Computed values

HSE06, as a correction to r2SCAN+rVV10 gives a (105)-oriented surface of Sr2Zn3As2O2 [I4/mmm, No. 139] a surface IP (HSE06) of 4.08 eV and a surface HSE06 electron affinity of 2.58 eV. HSE06 gives Ag2PdCl5 [Cmcm, No. 63] a calculated band-gap energy of 0.00 eV. r2SCAN+rVV10 predicts that Fm-3m BaTe(100) deposited on Fmmm Cs2P3(100) has a work of separation of 0.25 J/m2, a minimum distance across the interface d_min of 3.25 Å and an interface dipole barrier of 0.87 eV. r2SCAN with spin-orbit coupling gives Sr3Hf2O7 [Cmc2_1, No. 36] a r2SCAN Rashba coefficient αR at the CBM of 0.37 eV Å, a single-axis share of the spin texture at the conduction band minimum in r²SCAN of 100 %, an overall uniaxial spin fraction at the conduction band minimum in r²SCAN of 99 % and a valley splitting at the valence band maximum (r2SCAN) of 0.000 meV. r2SCAN+rVV10 predicts that SnS2O6F2 [P2_1/c, No. 14] has an in-plane electron mass of 1.3 mₑ, a density of states effective mass for electrons of 1.9 mₑ, an effective density of states in the conduction band at room temperature of 6.5e+19 cm^-3, an energy of the next conduction band above the lowest one of 0.00 eV, a hole mass of 1.8 mₑ and an in-plane mh* of 1.7 mₑ. r2SCAN+rVV10 with HSE06 band edges gives Ima2 Ba2In2O5(100)/P4/nmm BaHCl(001) an Ev(Ba2In2O5) - Ev(BaHCl) of 1.38 eV and an Ec(Ba2In2O5) - Ec(BaHCl) of -0.87 eV. r²SCAN predicts that Ir3Ge4 [C2/m, No. 12] has a free-carrier plasma frequency of 4.28 eV, a Fermi velocity vF (rms) of 5.28 ×10⁵ m/s, a product of electrical resistivity ρ and carrier mean free path λ of 15.5 ×10⁻¹⁶ Ω m², a minimum plasma energy ħω_p of 2.88 eV, a largest principal plasma frequency of 5.85 eV and a ρλ along the most favorable axis of 9.35 ×10⁻¹⁶ Ω m². HSE06+SOC predicts that AgBSe2 [P-1, No. 2] has a S (undoped, τ ∝ 1/DOS, 900 K) of -702 uV/K.